First-principles data

Task: estimate the MACE-MPA-0 (machine-learned potential) result for Mg2CdZnSe4 (I-42m).
Answer: volume of the unit cell 431.3 Å³, number of formula units Z 2 and volume per atom 26.96 Å³

Q: What does r2SCAN give for InHf2NS2 (R-3m)?
A: The volume of the unit cell (hexagonal axes) is 341.5 Å³, the number of formula units Z is 3 and the volume per atom is 18.97 Å³.